{"compound": "triclinic FeMn3Ni3", "space_group": "No. 1", "method": "PBEsol", "magnetic moment per atom [μB per atom]": 0.00}
{"compound": "tetragonal Pd3FeAg2", "space_group": "No. 123", "method": "MS-B86bl", "magnetic moment per atom [μB per atom]": 0.65}